Simulation summary

DFT-r2SCAN gives Ca2LaAu2 [P2_1/m] a theoretical electronic band gap of 0.00 eV.
HSE06 with spin–orbit coupling gives Al0.4375Ga0.5625N/Al0.6875Ga0.3125N on AlN(0001) (remark: this method failed a lab check: barrier for holes) a VBO (Al0.4375Ga0.5625N − Al0.6875Ga0.3125N) of 0.186 eV.
GW (G₀W₀@r2SCAN) predicts that ordered CdSe0.75S0.25 [Pmn2_1] has a theoretical electronic band gap of 1.90 eV.
DFT-r2SCAN predicts that the Ba2Ge (100) surface [Pnma] (top layer Ba, then Ba and 2 Ge) (remark: The ionisation energy lies outside the usual range, so it may be wrong) has an isotropic part of the surface stress tensor (positive for tension) of 1.1 N/m.
DFT-r2SCAN gives Ba3Ga10GeO20 [C2/m] a principal EFG component Vzz at the Ge site of -5.07 ×10²¹ V/m², an electric field gradient asymmetry η at the germanium nucleus of 0.12, a Ge quadrupolar coupling magnitude of 24.0 MHz and a highest-frequency Ge NQR line of 4.00 MHz.
DFT-PBEsol predicts that CaAl2Bi2 [P6_3/mmc] has a bulk modulus B0 of 42 GPa.
r2SCAN+rVV10 predicts that C13H15ClO7 [P1] has a conduction-band effective mass of 3.10 mₑ.
DFT-r2SCAN predicts that La6NiZn5 [Immm] has a density of electronic states at εF of 0.69 per eV per atom.